Pt3La deposited on a-ZrO2 by r2SCAN (remark: a learned potential made the glass; this method failed a lab check: effective work function on HfO₂) => WF_eff 4.23 eV
BiTa deposited on a-HfSiO4 by r2SCAN (remark: a learned potential made the glass; this method failed a lab check: effective work function on HfO₂) => WF_eff 4.37 eV
largely disordered AuTl deposited on a-ZrO2, interfacial oxygen 4.5 nm⁻² by r2SCAN (remark: a learned potential made the glass; this method failed its lab check) => WF_eff 5.145 eV
crystalline TiZrC2 deposited on a-HfSiO4, interfacial oxygen 7 nm⁻² by r2SCAN (remark: a learned potential made the glass; this method failed its lab check) => WF_eff 4.230 eV
largely disordered V3Sr deposited on a-Al2O3, interfacial oxygen 7 nm⁻² by r2SCAN (remark: a learned potential made the glass; this method failed its lab check) => WF_eff 2.918 eV
crystalline NbTiC2 deposited on a-Al2O3, interfacial oxygen 7 nm⁻² by r2SCAN (remark: a learned potential made the glass; this method failed its lab check) => WF_eff 4.372 eV
Cd3Os on amorphous SiO2 by r2SCAN (remark: a learned potential made the glass) => WF_eff 3.762 eV, vacuum WF of the gate electrode with the dielectric removed 3.870 eV, ideal work of separation with unrelaxed surfaces 0.205 J/m^2
largely disordered NiTa deposited on a-Al2O3, interfacial oxygen 2 nm⁻² by r2SCAN (remark: a learned potential made the glass; this method failed its lab check) => WF_eff 3.831 eV
Hf3Ta on amorphous SiO2 by r2SCAN (remark: a learned potential made the glass) => WF_eff 3.705 eV, vacuum WF of the gate electrode with the dielectric removed 3.431 eV, ideal work of separation with unrelaxed surfaces 3.547 J/m^2